Simulation summary

compound & space group & system & method & remark & result \\
\hline
Al$_{4}$Au$_{4}$ZrHf$_{3}$ & Imm2 & - & r2SCAN+D3(BJ) & - & atomic volume 18 Å³/atom \\
Sc$_{2}$ErK$_{3}$Te$_{6}$ & C2/m & - & HSE06 & 4f levels left out & calculated smallest direct gap 2.42 eV; calculated energy gap including spin-orbit interaction 1.38 eV; calculated smallest same-k valence-to-conduction gap with SOC 2.13 eV \\
CuBa$_{2}$O$_{3}$ & Immm & - & r²SCAN & - & atomic volume 17 Å³/atom \\
Mo4SSe3Te4 & P1 & neutral Te vacancy (site 2 of 4), 24-atom cell, from the pure elements & rVV10 & doubtful: it relaxed to a cell whose proportions differ from the given one's by over 8% & E$_{f}$ 2.1 eV \\
Zn(0001) on Y2SiO5(−111) (X2 oxyorthosilicate structure) & - & - & r2SCAN+rVV10 & this method failed a lab check: a work of adhesion's change between two substrates & reversible work per unit area to separate the interface into two free surfaces 0.77 J/m^2; adhesion energy W$_{ad}$ (capped at twice the metal's surface energy) 0.77 J/m^2 \\
BP(110) covered by Au & - & - & r²SCAN & - & energy per unit interface area 1.49 J/m^2 \\
CuCoPdS4 & Imma & - & r²SCAN & - & V$_{zz}$ at the Cu nucleus -0.16 ×10²¹ V/m²; copper electric field gradient (EFG) asymmetry parameter 0.83; abs(C$_{Q}$) for Cu 0.830 MHz; position of the highest-frequency peak in the copper NQR spectrum 0.460 MHz; V$_{zz}$ at the Co nucleus -2.97 ×10²¹ V/m²; cobalt electric field gradient (EFG) asymmetry parameter 0.24 \\
CuC$_{4}$NH$_{3}$I & P$\bar{1}$ & - & r2SCAN+rVV10 & - & m$_{e}$* 3.90 m₀ \\